Calculated properties

compound, symmetry, system, theory, remark, result, lab value
Ga2TaNb2S6, "R32, #155", -, r2SCAN+rVV10, -, unscreened free-carrier plasma energy ħω_p 2.24 eV; minimum unscreened plasma energy over polarizations 0.40 eV; first (lowest) plasmon energy 20.29 eV; solar absorptance of an opaque sample 66 %; visible light transmittance of a 10 nm film 39 %; width of the energy range where the principal components of Re ε differ in sign 0.39 eV, -
Cs2BaPu3O12, "P-1, #2", -, r2SCAN+U, -, distance between the nearest plutonium and oxygen atoms 1.78 Å; distance between the nearest barium and oxygen atoms 2.79 Å; distance between the nearest cesium and oxygen atoms 3.00 Å, -
BaPbGeS4, P21/m, -, r2SCAN+rVV10, -, electron effective mass m* 0.52 m_0, -
Sr3La3Sn4, "Amm2, #38", -, r2SCAN, -, elastic stiffness C44 23.1 GPa; elastic stiffness C55 29.8 GPa; elastic stiffness C66 33.8 GPa, -
VSb(SeO3)4, "P2_1/c, #14", -, r2SCAN, -, m*_DOS (electrons) 5.4 m_0; effective density of states for electrons at room temperature 3.1e+20 per cm³; energy separation to the next conduction band of the same spin 0.00 eV; energy separation to the opposite-spin conduction band minimum 0.27 eV; hole mass 12 m_0; mdh* 7.4 m_0, -
BaTb2S4, "Pnma, #62", "S interstitial, under the most favorable growth conditions for the defect", r2SCAN+rVV10 with HSE06 band edges, further charges may be stable, defect formation energy at mid-gap 0.93 eV, -
PrRh3C, "Pm-3m, #221", -, r2SCAN, -, elastic stiffness C11 284 GPa; elastic stiffness C12 156 GPa; elastic stiffness C44 70.5 GPa, -
AuF2, Cmce, -, r2SCAN+rVV10, -, electron effective mass along the a axis 1.2 m_0; me*[001] 3.7 m_0; effective mass of electrons along the crystallographic b axis 4.8 m_0, -
Pb2CdSnTe4, "P-1, #2", -, LDA, doubtful: it includes the strain energy of another functional's geometry, energy relative to the Cmmm ordering -8.515 meV/atom, -
Y2S3, "C2/c, #15", -, r2SCAN+rVV10 shifted to the HSE06 gap, -, static index of refraction (electronic only) 2.37; ε∞ 5.62; refractive index n (λ = 589 nm) 2.52; long-wavelength refractive-index anisotropy 0.040; birefringence at 589 nm 0.051; direct absorption onset at α = 1 μm⁻¹ 2.95 eV, Y2S3 (P21/m): refractive index 2.61 (at 589 nm)
BaWN3 (1 1 1) surface, "C2/m, #12", -, r2SCAN, -, surface energy σ 0.62 J/m^2, -
Ba18Y11BiMo6O54, C2/m, -, r2SCAN, -, average volume per atom 15.5 Å³ per atom, -
Hf2WV2Se10, "P-3m1, #164", -, r2SCAN+rVV10, -, magnetic moment per atom 0.14 Bohr magnetons per atom, -
Ba6Cd2In, Fmmm, -, r2SCAN, -, electric field gradient Vzz at Cd -0.22 ×10²¹ V/m²; asymmetry parameter of the electric field gradient at Cd 0.36; electric field gradient Vzz at In -0.97 ×10²¹ V/m²; asymmetry parameter of the electric field gradient at In 0.88; modulus of the indium nuclear quadrupole coupling e²Qq/h 18.0 MHz; highest NQR transition frequency for In 2.81 MHz, -
Cd2ZnSe2S, Cmc21, -, r2SCAN+rVV10, -, shear modulus G 19 GPa; Young's modulus 52 GPa, -
NiGe4, "P3_121, #152", -, SevenNet-0 (machine-learned potential), -, E_form -0.05 eV atom⁻¹, -
Ca2MgWN4, Pmn21, electrons, r2SCAN+SOC, -, thermopower S with 1e+18 carriers/cm³ at 600 K -692 μV K⁻¹; thermopower S with 1e+19 carriers/cm³ at 600 K -494 μV K⁻¹; thermopower S with 1e+20 carriers/cm³ at 600 K -299 μV K⁻¹; thermopower S with 1e+21 carriers/cm³ at 600 K -121 μV K⁻¹, -
PdBi2, I4/mmm, -, r2SCAN+rVV10, -, N(EF) with SOC 0.48 per eV per atom, -
Sr3Au6Sn2Si, P-3m1, -, r2SCAN, -, N_4d(EF) of Sr in states/(eV·Sr atom) 0.39; N_5d(EF) of Au in states/(eV·Au atom) 0.058; N_5s(EF) of Sn in states/(eV·Sn atom) 0.031; N_5p(EF) of Sn in states/(eV·Sn atom) 0.44; N_3p(EF) of Si in states/(eV·Si atom) 0.31, -
Ag3Pd3GaO8, "C2/m, #12", -, r2SCAN, -, DOS at the Fermi level 0.040 per eV per atom, -
SrScIn, "P4/nmm, #129", -, r2SCAN, -, shear modulus G 21.6 GPa; Young's modulus 54.1 GPa; Poisson's coefficient ν 0.25; ρ_calc 4.23 g/cm³; hydrostatic bulk modulus 36.5 GPa; universal elastic anisotropy index 0.54, -
Zn2SnS4, "I-4, #82", -, HSE06, -, calculated lowest direct bandgap 2.63 eV; calculated band gap in the presence of spin-orbit coupling 2.60 eV; ρ_calc 3.94 g/cm³; decomposition energy ΔEd (compound minus competing phases) 40 meV/atom, -
Ta5Mn24, "I-43m, #217", -, r2SCAN, "metallic, and in good metals electrons carry most of the heat", bulk/shear modulus ratio 1.12; longitudinal acoustic velocity 4.50 km s⁻¹; transverse wave speed cT 2.87 km s⁻¹; Debye-averaged speed of sound 3.15 km s⁻¹; Debye temperature 388 K; minimum phonon thermal conductivity 0.97 W/(m K), -
hexagonal AgCoO2(0001)/tetragonal SnO2(101) stack, -, -, r2SCAN+rVV10 with HSE06 band edges, -, valence-band edge of AgCoO2 above that of SnO2 1.56 eV; conduction-band edge of AgCoO2 above that of SnO2 1.50 eV, -